First-principles data

Compound & Space group & System & Method & Remark & (4−/2−) thermodynamic transition level above the valence band edge [eV] & (4−/2−) thermodynamic transition level below the conduction band edge [eV] \\
\hline
ZrHfO$_{4}$ & Pc & Al-Ta pair (Al$_{\mathrm{Hf}}$–Ta$_{\mathrm{Hf}}$), chemically ordered alloy & HSE06 & some electrons of Al_Hf–Ta_Hf(-4) may be the host's own; Al_Hf–Ta_Hf(-4) may not be converged & 5.24 & 0.35 \\